{"formula": "MgAg2SiS4", "sg": "Pmn2_1", "xc": "PBEsol", "transverse speed of sound in a polycrystal [km/s]": 2.100, "elastic Debye temperature [K]": 255.6}
{"formula": "MgCd4SeS4", "sg": "I-4", "xc": "PBEsol", "transverse speed of sound in a polycrystal [km/s]": 1.940, "elastic Debye temperature [K]": 223.0}
{"formula": "Cu3AgGa2Al2Te8", "sg": "C2", "xc": "PET-OMAD-S (machine-learned potential)", "transverse speed of sound in a polycrystal [km/s]": 1.876, "elastic Debye temperature [K]": 206.9}
{"formula": "MoCu2Al intermetallic", "sg": "P6_3/mmc", "xc": "PBEsol", "transverse speed of sound in a polycrystal [km/s]": 2.638, "elastic Debye temperature [K]": 371.2}
{"formula": "Ca4PSbBr2", "sg": "P2/m", "xc": "PBEsol", "transverse speed of sound in a polycrystal [km/s]": 2.327, "elastic Debye temperature [K]": 252.2}
{"formula": "Zr2FeZn3", "sg": "R-3m", "xc": "PBEsol", "transverse speed of sound in a polycrystal [km/s]": 2.944, "elastic Debye temperature [K]": 391.7}
{"formula": "Y2Zr4Pt5Rh intermetallic", "sg": "I4/mmm", "xc": "PBEsol", "transverse speed of sound in a polycrystal [km/s]": 1.800, "elastic Debye temperature [K]": 226.6}